Calculated properties

* Pd₃Al [I4/mmm]: LDA volume of the conventional unit cell (8 atoms) 111.8 Å³
* VSI [P21/m]: r2SCAN+rVV10 volume of the conventional unit cell (6 atoms) 153.6 Å³, volume per atom 25.60 Å³
* CoPt₆Ni₅ [Cmmm]: PET-OMat-S (machine-learned potential) unit-cell volume 320.2 Å³, number of formula units Z 2
* Pb₂AcFeO₆ [R3]: r2SCAN+U cell volume V (hexagonal axes, 30 atoms) 459.0 Å³
* GaAl₃NAs₃ [R3m]: SevenNet-l3i5 (machine-learned potential) cell volume (hexagonal axes, 24 atoms) 488.3 Å³, volume per atom 20.35 Å³
* CaMgAl [Imma]: r2SCAN unit cell volume 291.6 Å³, number of formula units Z 4
* PdCu₂Sn₂ [P6̄m2]: r2SCAN+rVV10 unit cell volume (Z = 1) 88.69 Å³
* MgCd₅S₂Te₄ [P3m1]: PET-OMAD-S (machine-learned potential) unit-cell volume (Z = 1) 367.6 Å³, volume per atom 30.63 Å³